When ErFe2Si2 (I4/mmm) is calculated with MACE-MPA-0 (machine-learned potential), the unit cell volume is 148.1 Å³ and the number of formula units Z is 2.